Calculations on a Sm substitutional on Bi in AgBiSCl$_{2}$ (Cmcm) with r2SCAN with HSE06 band edges yield a number of unpaired electrons outside 4f shells in charge state +1 of 1 and a number of unpaired electrons outside 4f shells in charge state 0 of 0.00.

Calculations on a Sm substitutional on Ga in GaAl$_{2}$Sb$_{3}$ (Cc) with r2SCAN+rVV10 with HSE06 band edges yield a number of unpaired electrons outside 4f shells in charge state 0 of 0.00 and a number of unpaired electrons outside 4f shells in charge state -1 of 1.

With r2SCAN+rVV10 with HSE06 band edges, we obtain for a Nd substitutional on Sr in SrIn$_{2}$Se$_{4}$ (Fddd) (8a position with (x, y, z) = (0.12, 0.12, 0.12)) (remark: further charges may be stable) a number of unpaired electrons outside 4f shells in charge state +1 of 0.00 and a number of unpaired electrons outside 4f shells in charge state 0 of 1.

With r2SCAN with HSE06 band edges, we obtain for Er on C's site in 4H-SiC (P63mc) (site 2a at 0 0 0.19) (remark: further charges may be stable) a number of unpaired electrons outside 4f shells in charge state +3 of 0.00, a number of unpaired electrons outside 4f shells in charge state +2 of 1, a number of unpaired electrons outside 4f shells in charge state +1 of 0.00 and a number of unpaired electrons outside 4f shells in charge state -1 of 0.00.